{"compound": "triclinic BaMgSn2S6", "space_group": "P1", "method": "r2SCAN+rVV10", "net magnetisation per formula unit [μB]": 0.00}
{"compound": "triclinic EuY7Si7O24(PO4)", "space_group": "P1", "method": "r2SCAN", "remark": "the magnetic order is undecided", "net magnetic moment [μB/formula unit]": 7.00}
{"compound": "VInAsF6", "space_group": "P3", "method": "LDA", "remark": "another spin order may be lower", "magnetic moment [μB/formula unit]": 3.00}
{"compound": "KLaHfFeO6", "space_group": "F-43m", "method": "PBE+U", "remark": "another spin order may be lower", "magnetic moment [μB/formula unit]": 4.0}
{"compound": "monoclinic Ni4MnCl10", "space_group": "C2/m", "method": "r2SCAN+U", "remark": "the magnetic order is undecided", "total magnetic moment [μB per formula unit]": 0.00}
{"compound": "orthorhombic Cu2GaMnSe4", "space_group": "Ama2", "method": "PBEsol", "remark": "not the ground state", "total magnetic moment [μB/formula unit]": 4.30}
{"compound": "tetragonal Ba3CoFeO7", "space_group": "I4mm", "method": "r2SCAN", "remark": "the magnetic order is undecided", "total magnetic moment [μB per formula unit]": 7.00}
{"compound": "monoclinic Zr5As2Te4", "space_group": "C2/m", "method": "r2SCAN+D4", "remark": "the magnetic order is undecided", "total spin moment [μB/formula unit]": 0.4}
{"compound": "rhombohedral Hg3In2Se6", "space_group": "R3", "method": "r2SCAN+rVV10", "total magnetic moment per formula unit [μB]": 0.00}
{"compound": "TaReS2Se2", "space_group": "P3m1", "method": "AM05", "total magnetic moment [μB per formula unit]": 0.01}
{"compound": "monoclinic Tl2SiO5", "space_group": "C2/c", "method": "r2SCAN", "net moment per formula unit [μB]": 0.00}
{"compound": "Li3Zr2Ir4Te12", "space_group": "P2/m", "method": "r2SCAN+D4", "net moment per formula unit [μB]": 0.00}
{"compound": "tetragonal YRuGe", "space_group": "P4/nmm", "method": "r2SCAN", "net magnetisation [μB per formula unit]": 0.00}
{"compound": "orthorhombic MnSiN2", "space_group": "Pna2_1", "method": "RPBE", "magnetic moment [μB/formula unit]": 0.00}
{"compound": "γ′-Ni3Al", "method": "optB88-vdW", "total spin moment [μB per formula unit]": 0.67}
{"compound": "tetragonal CaMn2Sn2", "space_group": "I4/mmm", "method": "r2SCAN", "total spin moment per formula unit [μB]": 0.00}
{"compound": "Ce8VS17", "space_group": "C2/m", "method": "r2SCAN", "net magnetic moment [μB/formula unit]": 3.00}
{"compound": "cubic Ce3GaN", "space_group": "Pm-3m", "method": "HISS", "net magnetisation per formula unit [μB]": 3.22}
{"compound": "cubic SrMn3Ge4O12", "space_group": "Im-3", "method": "r2SCAN", "remark": "another spin order may be lower", "magnetic moment [μB per formula unit]": 5.0}
{"compound": "ZnBe5N4", "space_group": "P3m1", "method": "r2SCAN", "magnetic moment [μB per formula unit]": 0.00}
{"compound": "tetragonal Ti3WRu3Co", "space_group": "P4mm", "method": "HSE06", "remark": "another spin order may be lower", "total spin moment per formula unit [μB]": 1.93}
{"compound": "Fe3PdN", "space_group": "Pm-3m", "method": "PBE", "magnetic moment [μB/formula unit]": 8.23}
{"compound": "hexagonal Ti3V2Ga3", "space_group": "P6_3/mcm", "method": "r2SCAN", "total spin moment [μB/formula unit]": 0.00}
{"compound": "Fe2Sc2Mo2O13", "space_group": "P312", "method": "r2SCAN", "remark": "the magnetic order is undecided", "magnetic moment [μB/formula unit]": 2.00}